Simulation summary

Within r2SCAN, AgGaGe2O6 (C2/c) is found to have a unit-cell volume (Z = 4) of 558.4 Å³.
Mg3Tl4Al2 intermetallic (C2/m, monoclinic) was studied in PBEsol, where its unit cell volume (Z = 2) equals 419.4 Å³.